Calculated properties

When SnSi2 [P3m1] is calculated with r²SCAN+rVV10, the volume of the unit cell is 147.3 Å³ and the number of atoms in the cell is 6.